Simulation summary

* Sn₄MgSe₅ in I4/m: SOGGA unit cell volume (Z = 2) 501.5 Å³